Simulation summary

- orthorhombic Y2NiRuAl (space group Imm2): DFT (r2SCAN) permittivity at 633 nm (ε1) 4.1, permittivity at 633 nm (ε2) 19
- orthorhombic Sc4TeSe2 (space group Cmcm): DFT (r2SCAN) permittivity at 633 nm (ε1) -3.8, permittivity at 633 nm (ε2) 13
- tetragonal TaNi6In (space group P4/mmm): DFT (r2SCAN) permittivity at 633 nm (ε1) -12, permittivity at 633 nm (ε2) 30
- monoclinic Hf3Zr2In2 (space group C2/m): DFT (r2SCAN) permittivity at 633 nm (ε1) -0.56, permittivity at 633 nm (ε2) 23